crystal & symmetry & functional & result \\
\hline
TaNbInC & P-3m1, no. 164 & DFT-r2SCAN & mean Bader charge (Ta) 1.26 e; mean Bader charge (Nb) 1.21 e; mean Bader charge (In) -0.51 e; mean Bader charge (C) -1.96 e \\
Al6N2P3Sb & Pm, no. 6 & DFT-PBEsol & reflectance at 589 nm 31.01 %; refractive index at 589 nm 3.408; extinction coefficient at 589 nm 0.573; refractive index at 193 nm 1.757; extinction coefficient at 193 nm 2.531 \\